Calculated properties

1. Y₂Mn₂Ga₂C (No. 12): r2SCAN meta-GGA shear modulus G 61.7 GPa, Young modulus 149 GPa, Poisson's ratio 0.21, crystallographic density Dx 5.91 g cm⁻³, B 84.6 GPa, universal elastic anisotropy index 0.68